InKSTe in Pmm2, orthorhombic; revPBE; conventional cell volume (4 atoms): 156.8 Å³; volume per atom: 39.19 Å³